Within DFT-r2SCAN, Y4Rh2Au (space group R-3m) is found to have an E_hull of 64 meV atom⁻¹, a cohesive energy per atom of 5.15 eV/atom, a density of states at the Fermi energy of 0.57 per eV per atom, a γ_bare of 9.38 mJ/(mol K²), a theoretical density of 7.69 g cm⁻³ and an E_form (SOC) of -0.765 eV/atom.

HfTeS (space group C2/m, #12) was studied in r²SCAN+rVV10, where its E_hull equals 36 meV atom⁻¹, its cohesive energy per atom equals 5.45 eV/atom, its density of states at the Fermi energy equals 0.09 per eV per atom, its γ_bare equals 0.66 mJ/(mol K²), its theoretical density equals 6.69 g cm⁻³ and its E_form (SOC) equals -1.354 eV/atom.

Within DFT-r2SCAN, YMg₂Rh₃ (space group P3̄m1, #164) is found to have an E_hull of 8 meV atom⁻¹, a cohesive energy per atom of 4.60 eV/atom, a density of states at the Fermi energy of 0.48 per eV per atom, a γ_bare of 6.78 mJ/(mol K²) and a theoretical density of 7.48 g cm⁻³.

Within DFT-r2SCAN, LaRhCuGa₂ (space group P4/nmm, #129) is found to have an E_hull of 1 meV atom⁻¹, a cohesive energy per atom of 4.48 eV/atom, a density of states at the Fermi energy of 0.50 per eV per atom, a γ_bare of 5.85 mJ/(mol K²) and a theoretical density of 8.00 g cm⁻³.

Within DFT-r2SCAN, Sc₂NbRu₃ (space group Cmmm, #65) is found to have an E_hull of 0.0 meV atom⁻¹, a cohesive energy per atom of 6.19 eV/atom, a density of states at the Fermi energy of 0.29 per eV per atom, a γ_bare of 4.08 mJ/(mol K²) and a theoretical density of 8.35 g cm⁻³.

Within DFT-r2SCAN, ordered Ta₁.₅Nb₀.₅Mo (space group P4/mmm, #123) is found to have an E_hull of 17 meV atom⁻¹, a cohesive energy per atom of 7.06 eV/atom, a density of states at the Fermi energy of 0.94 per eV per atom, a γ_bare of 6.66 mJ/(mol K²), a theoretical density of 13.39 g cm⁻³ and an E_form (SOC) of -0.139 eV/atom.

Within DFT-r2SCAN, Au₄GaBi₂Sb (space group P2/m, #10) is found to have an E_hull of 60 meV atom⁻¹, a cohesive energy per atom of 2.97 eV/atom, a density of states at the Fermi energy of 0.40 per eV per atom, a γ_bare of 7.60 mJ/(mol K²), a theoretical density of 12.53 g cm⁻³ and an E_form (SOC) of 0.006 eV/atom.

Rh₃SnB (space group R3̄m, #166) was studied in DFT-r2SCAN, where its E_hull equals 40 meV atom⁻¹, its cohesive energy per atom equals 5.57 eV/atom, its density of states at the Fermi energy equals 0.59 per eV per atom, its γ_bare equals 7.00 mJ/(mol K²), its theoretical density equals 10.22 g cm⁻³ and its E_form (SOC) equals -0.408 eV/atom.

Ta₄CuSi (space group I422, #97) was studied in DFT-r2SCAN, where its E_hull equals 0.0 meV atom⁻¹, its cohesive energy per atom equals 7.10 eV/atom, its density of states at the Fermi energy equals 0.53 per eV per atom, its γ_bare equals 7.44 mJ/(mol K²), its theoretical density equals 14.15 g cm⁻³ and its E_form (SOC) equals -0.375 eV/atom.

Y6SiSe5 (space group C2/m) was studied in DFT-r2SCAN, where its E_hull equals 0.0 meV atom⁻¹, its cohesive energy per atom equals 5.41 eV/atom, its density of states at the Fermi energy equals 0.39 per eV per atom, its γ_bare equals 11.0 mJ/(mol K²) and its theoretical density equals 5.46 g cm⁻³.

Within DFT-r2SCAN, Ba₆PdPt₂Au (space group R3, #146) is found to have an E_hull of 51 meV atom⁻¹, a cohesive energy per atom of 3.77 eV/atom, a density of states at the Fermi energy of 0.65 per eV per atom, a γ_bare of 15.3 mJ/(mol K²), a theoretical density of 6.23 g cm⁻³ and an E_form (SOC) of -0.624 eV/atom.

Ni₅InSe₈ (space group F4̄3m, #216) was studied in DFT-r2SCAN, where its E_hull equals 58 meV atom⁻¹, its cohesive energy per atom equals 3.64 eV/atom, its density of states at the Fermi energy equals 0.37 per eV per atom, its γ_bare equals 12.2 mJ/(mol K²) and its theoretical density equals 6.26 g cm⁻³.

La12Ni6Te (space group Im-3) was studied in DFT-r2SCAN, where its E_hull equals 25 meV atom⁻¹, its cohesive energy per atom equals 4.43 eV/atom, its density of states at the Fermi energy equals 1.25 per eV per atom, its γ_bare equals 55.9 mJ/(mol K²), its theoretical density equals 6.56 g cm⁻³ and its E_form (SOC) equals -0.363 eV/atom.

Zn5Ga2 (space group Ibam) was studied in DFT-r2SCAN, where its E_hull equals 80 meV atom⁻¹, its cohesive energy per atom equals 1.78 eV/atom, its density of states at the Fermi energy equals 0.27 per eV per atom, its γ_bare equals 4.48 mJ/(mol K²) and its theoretical density equals 6.95 g cm⁻³.

SrMg₂Ni₂ (space group I4/mmm, #139) was studied in DFT-r2SCAN, where its E_hull equals 127 meV atom⁻¹, its cohesive energy per atom equals 2.91 eV/atom, its density of states at the Fermi energy equals 0.51 per eV per atom, its γ_bare equals 5.95 mJ/(mol K²) and its theoretical density equals 4.17 g cm⁻³.

NbFe₆P₄ (space group P6̄m2, #187) was studied in DFT-r2SCAN, where its E_hull equals 71 meV atom⁻¹, its cohesive energy per atom equals 4.76 eV/atom, its density of states at the Fermi energy equals 0.25 per eV per atom, its γ_bare equals 6.6 mJ/(mol K²) and its theoretical density equals 7.10 g cm⁻³.